First-principles data

crystal; space group; system; method; share of the density of states projected onto magnetic ions at the poorer gap edge in dynamical mean-field theory (0 if there is no gap or a wide band sets it) [%]
N6NaSc2Ti2V; P-3m1; u: 7.3, j: 0.83, double counting: fixed, bands: r2scan, kelvin: 600; r2SCAN+DMFT at 600 K with U = 7.3 eV, J = 0.83 eV and a fixed double counting; 0.00
Fe5Co6Si; Immm; u: 5.6, j: 0.5, double counting: fixed, bands: pbesol, kelvin: 600; PBEsol+DMFT at 600 K with U = 5.6 eV, J = 0.5 eV and a fixed double counting; 0.00
Rh5BeAl4; P4/mmm; -; PBEsol+DMFT at 600 K with a fixed double counting; 0.00
As3Fe4Li3P; P4mm; double counting: fixed, bands: pbesol, kelvin: 600; PBEsol+DMFT at 600 K with a fixed double counting; 0.00
Ni2Pd3; I4/mmm; double counting: fixed, kelvin: 600; PBEsol+DMFT at 600 K with a fixed double counting; 0.00
C2Mn4Mo; C2/c; double counting: fixed, bands: pbesol, kelvin: 600; PBEsol+DMFT at 600 K with a fixed double counting; 0.00
MnTiW8; R-3m; double counting: fixed, bands: r2scan, kelvin: 600; r2SCAN+DMFT at 600 K with a fixed double counting; 0.00
Ti4Ir3; I4/mmm; double counting: fixed, bands: pbesol, kelvin: 600; PBEsol+DMFT at 600 K with a fixed double counting; 0.00
CoPd2Si; Pnma; double counting: fixed, bands: r2scan, kelvin: 600; r2SCAN+DMFT at 600 K with a fixed double counting; 0.00
LiNNi; P-6m2; double counting: fixed, bands: r2scan, kelvin: 600; r2SCAN+DMFT at 600 K with a fixed double counting; 0.00
Ba3Ru2O7; I4/mmm; -; PBEsol+DMFT at 600 K; 0.00
L10 CoPd; -; u: 6.3, double counting: fixed, kelvin: 600; PBEsol+DMFT at 600 K with U = 6.3 eV and a fixed double counting; 0.00